r²SCAN run on Cu2InBS4 (I-4) finished: TDDFT absorption depth at 30.4 nm = 43.5 nm, TDDFT absorption depth at 58.4 nm = 13.2 nm, reflectivity at 30.4 nm (TDDFT) = 0.27 %, reflectivity at 58.4 nm (TDDFT) = 9.3 %